DFT results

compound; symmetry; theory; mass-specific heat capacity at 300 K [kJ/(kg K)]
geikielite (MgTiO3); No. 148; r2SCAN meta-GGA; 0.770
Al5C3N; P63mc; r2SCAN meta-GGA; 0.802